DFT results

Ge$_3$SiO$_8$ (No. 12) was studied in PBEsol+D3, where its conventional cell volume equals 218.7 Å³ and its number of atoms in the cell equals 24.
Within r²SCAN+D3(BJ), GeP (germanium phosphide) (No. 187) is found to have a unit cell volume of 33.95 Å³ and a number of atoms in the cell of 2.
Within PBEsol, Co$_2$CaO$_6$ (No. 162) is found to have a volume of the unit cell of 99.99 Å³, a number of atoms in the cell of 9 and a volume per atom of 11.11 Å³.
Within SevenNet-l3i5 (machine-learned potential), MoAu5 (Cmmm) (remark: not the ground state) is found to have a unit cell volume of 215.9 Å³, a number of atoms in the cell of 12 and a volume per atom of 17.99 Å³.
Within r²SCAN+D3(BJ), thiourea phase I (CH$_4$N$_2$S) is found to have a unit cell volume (Z = 4) of 338.3 Å³.
Ni$_4$TiZrHfAs$_4$ (No. 6) was studied in r2SCAN, where its unit-cell volume equals 169.3 Å³ and its number of atoms in the cell equals 11.
antifluorite lithium telluride (No. 225) was studied in vdW-DF, where its cell volume equals 294.7 Å³, its number of formula units Z equals 4 and its volume per atom equals 24.56 Å³.
Ni$_4$TaHf (No. 74) was studied in r2SCAN, where its unit cell volume equals 321.4 Å³ and its number of atoms in the cell equals 24.
Within r²SCAN+D3, EuMnO$_3$ (europium manganite) (No. 62) is found to have a volume of the unit cell (20 atoms) of 223.0 Å³.
Ga3As2Sb (I-4m2) was studied in PBEsol, where its unit cell volume (Z = 2) equals 295.4 Å³ and its volume per atom equals 24.61 Å³.
Within PBEsol, MgHg2Be3S6 (Cm) is found to have a cell volume V (Z = 2) of 445.9 Å³.
Within r2SCAN, Sn$_5$Ge$_4$ (No. 164) is found to have a unit cell volume of 531.5 Å³ and a number of atoms in the cell of 18.
RuFe$_2$CoO$_6$ (No. 146) was studied in r²SCAN+U, where its cell volume V (hexagonal axes, Z = 3) equals 310.8 Å³ and its volume per atom equals 10.36 Å³.
Ag$_4$Ge$_2$S$_4$TeSe (No. 8) was studied in HSE06, where its cell volume V equals 591.4 Å³ and its number of atoms in the cell equals 24.
Within HSE06, Zn$_8$TeSe$_7$ (No. 216) is found to have a conventional cell volume of 1528 Å³ and a number of formula units Z of 4.
Within LDA, SnPbLi$_2$Cl$_6$ (No. 146) is found to have a unit cell volume (hexagonal axes) of 665.9 Å³ and a number of atoms in the cell of 30.
PtAs2 (C2/c) was studied in PBE, where its conventional cell volume (Z = 4) equals 249.5 Å³.
Within SOGGA, MoO$_2$ (molybdenum dioxide) (No. 225) is found to have a conventional cell volume (12 atoms) of 116.8 Å³ and a volume per atom of 9.736 Å³.
HgAg$_2$GeS$_3$Se (No. 8) was studied in LDA, where its conventional cell volume equals 360.3 Å³, its number of atoms in the cell equals 16 and its volume per atom equals 22.52 Å³.
Within LDA, baddeleyite-type NbNO (P21/c) is found to have a unit cell volume (Z = 4) of 122.7 Å³.
Within MS1, TiCo$_2$Si$_2$ (No. 139) is found to have a unit-cell volume (10 atoms) of 125.2 Å³.
α-dicalcium silicate (No. 164) was studied in r2SCAN, where its cell volume V (Z = 2) equals 182.1 Å³.
Within r2SCAN, Ti$_3$O$_5$ (trititanium pentoxide) (No. 12) is found to have a unit cell volume (Z = 4) of 370.2 Å³ and a volume per atom of 11.57 Å³.
Ba3ZnGe2O8 (P-3m1) was studied in r2SCAN, where its unit cell volume (14 atoms) equals 210.0 Å³ and its volume per atom equals 15.00 Å³.